NbS4 [C2/c] was studied in r²SCAN+rVV10 shifted to the HSE06 gap, where its computed absorption threshold measured from the band-gap energy equals 0.15 eV, its threshold energy for direct absorption of 10 per micrometer equals 1.85 eV and its theoretical maximum power conversion efficiency of a 0.5 μm thick solar cell from direct absorption equals 25.7 %.

Within r²SCAN+rVV10 shifted to the HSE06 gap, C32H20N4 [P-1, No. 2] is found to have a computed absorption threshold measured from the band-gap energy of 0.17 eV, a threshold energy for direct absorption of 10 per micrometer of 2.47 eV, an α at 589 nm (direct transitions only) of 0.00 per μm and a theoretical maximum power conversion efficiency of a 0.5 μm thick solar cell from direct absorption of 11.3 %.

RbBrCl2 [R-3m, No. 166] was studied in r²SCAN+rVV10 shifted to the HSE06 gap, where its computed absorption threshold measured from the band-gap energy equals 0.32 eV, its α at 589 nm (direct transitions only) equals 0.00 per μm and its theoretical maximum power conversion efficiency of a 0.5 μm thick solar cell from direct absorption equals 0.2 %.

Within r²SCAN+U+rVV10 shifted to the HSE06 gap, TlMgVBr6 [C2, No. 5] is found to have a computed absorption threshold measured from the band-gap energy of 0.15 eV, a threshold energy for direct absorption of 10 per micrometer of 3.57 eV, an α at 589 nm (direct transitions only) of 0.00 per μm and a theoretical maximum power conversion efficiency of a 0.5 μm thick solar cell from direct absorption of 16.4 %.